Simulation summary

With PBEsol on HSE06 bands + SOC, we obtain for electrons in the conduction band of ordered Hf0.5Zr0.5O2 [P2_1] (remark: Along at least one direction, the mobility isn't converged) a charge-carrier drift mobility μ at a temperature of 300 K of 5.6 cm2/V·s, a μw (300 K) of 55 cm2/V·s, a diffusivity D (T = 300 K) of 0.14 cm²/s, a transport relaxation time τ at room temperature of 8.4 fs, a conductivity effective mass m*c at room temperature of 2.6 m₀ and a multivalley density of states effective mass (300 K) of 4.6 m₀.